Crystal & Symmetry & Theory & Calculated onset above band gap [eV] & Onset of direct absorption at 10 per μm [eV] & Direct absorption at 589 nm [per μm] & Efficiency of an ideal solar cell 0.5 μm thick by direct absorption [%] \\
\hline
RbTaOI4 & C2 & r2SCAN+rVV10 shifted to the HSE06 gap & 0.43 & 2.41 & 0.62 & 17.1 \\
LiCrHfSe4 & P2/m & r2SCAN shifted to the HSE06 gap & 0.17 & 2.02 & 28 & 27.1 \\
PdRb2I4 & P4/mmm, #123 & r2SCAN+rVV10 shifted to the HSE06 gap & 1.05 & 2.94 & 0.00 & 4.8 \\
PuLi2Cs2O6 & R-3m, #166 & r2SCAN shifted to the HSE06 gap + SOC & 0.09 & 3.97 & 0.00 & 14.3 \\
C17H11Br2NO2 & P-1, #2 & r2SCAN+rVV10 shifted to the HSE06 gap & 0.10 & 2.70 & 4.4 & 20.3 \\
Ti2RbCl6 & C2/m, #12 & r2SCAN+U+rVV10 shifted to the HSE06 gap & 0.00 & 1.04 & 0.027 & 18.2 \\
MnCuTlCl5 & C2/c, #15 & r2SCAN+U+rVV10 shifted to the HSE06 gap & 0.14 & 1.32 & 14 & 28.5 \\
LuRu3O9 & P21/m & r2SCAN shifted to the HSE06 gap & 0.08 & 1.64 & 42 & 30.1 \\